Calculated properties

| crystal | symmetry | system | method | remark | surface energy [J/m2] |
|---|---|---|---|---|---|
| Sr7Ga16PoTe16Se16 | P2 | (101) surface | r²SCAN | - | 0.2 |
| Cs₂PbF₂Cl₂ | I4/mmm, #139 | (100) face, slab thickness = 4.9 Å | r²SCAN | - | 0.2 |
| ZnCl2 | Ibam | (110) surface | r2SCAN+rVV10 | - | 0.1 |
| Zr₄O | R3̄, #148 | (21̄1̄3) face | r2SCAN+rVV10 | - | 2.1 |
| Fe₂TiO₅ | Cmcm, #63 | (100) face, half a layer of Fe₂TiO₅ termination above Fe₂TiO₅ | r2SCAN+U | - | 1.0 |
| B2 SrO | - | (221) face | r²SCAN | perhaps lowered by a distortion | 0.8 |
| CrCo₂ | Cmcm, #63 | (010) face, slab thickness = 19.1 Å | MACE-MPA-0 (machine-learned potential) | - | 2.7 |
| La₂ZnO₄ | Cmce, #64 | (111) face | r²SCAN | - | 0.9 |
| WCr | Imma, #74 | (001) face, slab thickness = 17.0 Å | PET-OMat-S (machine-learned potential) | - | 3.1 |
| AsTeSe | C2/m, #12 | (102̄) face | r2SCAN+rVV10 | - | 0.2 |
| ScAgSn₂ | P4/mmm, #123 | (100) face | r²SCAN | - | 0.7 |
| BaNi₂P₂ | I4/mmm, #139 | (103) face, Ni termination above BaP₂ | r²SCAN | - | 0.7 |
| Y₄BiPdSe₃ | R3m, #160 | (011̄8) face | r2SCAN+rVV10 | - | 0.8 |
| RhB | P6₃/mmc, #194 | (101̄3) face | r²SCAN | - | 2.1 |
| Eu₃GaO | Pm3̄m, #221 | (221) face | r²SCAN | - | 0.8 |
| Lu₂AgGa | Fm3̄m, #225 | (211) face | r²SCAN | - | 1.4 |